Computed values

| Crystal | Space group | System | Functional | Linear specific heat coefficient γ [mJ/(mol K²)] |
|---|---|---|---|---|
| CsRuO3 | R-3m | on the lattice of RbRuO3 | PBEsol+DMFT | 6.545 |